Task: estimate the PET-MAD-S 1.6+D3(BJ) (machine-learned potential) result for Ga2O3 [Pbcn].
Answer: unit-cell volume 186.5 Å³ and number of formula units Z 4

Q: What does MACE-MPA-0 (machine-learned potential) give for In2CS [R3m]?
A: The unit cell volume (hexagonal axes, 12 atoms) is 255.4 Å³.

Task: estimate the r2SCAN result for Cu2HgSnTe3Se [Cm, No. 8].
Answer: unit cell volume (16 atoms) 461.1 Å³ and volume per atom 28.82 Å³

Task: estimate the vdW-DF result for Ga2Sb4N3P3 [P3m1, No. 156].
Answer: unit cell volume (12 atoms) 280.8 Å³